Computed values

[r²SCAN] VMoPt2 in Cmmm: shortest Pt–Pt bond length = 2.70 Å, closest V–Mo contact distance = 2.70 Å
[HSE06] potassium tetrabromogallate in R3c, rhombohedral: computed Eg^dir = 4.91 eV, computed band gap including spin-orbit coupling = 4.76 eV, computed lowest direct bandgap including spin-orbit interaction = 4.76 eV
[r²SCAN] NbPd6Sb in P4/mmm, tetragonal: lightness (L*) = 82, a* = 0.00, CIELAB b* = 3, C* (CIELAB color) = 3
[HSE06] K2Li2ThTe4 in C2/m: computed bandgap = 2.00 eV
[r2SCAN+rVV10] chromium difluoride dioxide (100) in P21/c, monoclinic, terminated by F over F and Cr: surface formation energy = 0.14 J/m²
[r2SCAN+rVV10] Cu2S in P-3m1, (02-21) surface: surface formation energy = 0.03 J/m²
[r²SCAN] YGe3 in Cmcm, orthorhombic: max. phonon frequency = 253 cm⁻¹, phonon band center = 143 cm⁻¹, Debye temperature ΘD based on the mean phonon frequency ⟨ω⟩ = 274 K, width of the widest forbidden frequency range between phonon bands = 0 cm⁻¹, ZPE = 26.6 meV/atom, specific heat cv at 298 K = 0.311 J/g·K
[r²SCAN] Zr2Ir5Al in Pbam, orthorhombic, 193Ir Mössbauer effect: ⟨δ⟩ relative to Ir metal = 0.37 mm/s
[r2SCAN+rVV10 with HSE06 band edges] Pd (110)/cubic LaAlO3 (110) interface (remark: this method failed a lab check: a barrier's change between two metals on one substrate): barrier height ΦBn = 2.02 eV, barrier height ΦBp = 2.85 eV
[r2SCAN+rVV10] PuCCl in C2/m, monoclinic: Vzz(C) = -4.11 ×10²¹ V/m², C quadrupolar asymmetry parameter ηQ = 0.15, Vzz(Cl) = 1.17 ×10²¹ V/m², Cl quadrupolar asymmetry parameter ηQ = 0.27, Cl NQCC (absolute value) = 2.31 MHz, highest zero-field quadrupole resonance frequency of the Cl nuclei = 1.17 MHz
[HSE06+D3] YPO4·2H2O in C2/c: formation energy = -2.16 eV atom⁻¹
[r²SCAN] hcp Dy in P63/mmc (remark: 4f moments left out; the magnetic order is undecided): maximum local magnetic moment = 0.35 Bohr magnetons, magnetic polarization J = 0.22 T, abs(P(EF)) = 1 %, energy of the lowest non-ferromagnetic order relative to the ferromagnetic state = 1 meV per magnetic atom; vs observed: ordered moment 9.5 μB (hexagonal, for Dy, neutron diffraction), saturation magnetisation 3.84 T (hexagonal, 0 K)